DFT results

MACE-MPA-0 (machine-learned potential) gives Sr$_2$Pb$_4$Te$_3$Se$_3$ (C2/m) a bulk modulus of 38 GPa.
DFT-PBEsol predicts that PtCd$_3$ (I4/mmm) has a bulk modulus of 117 GPa.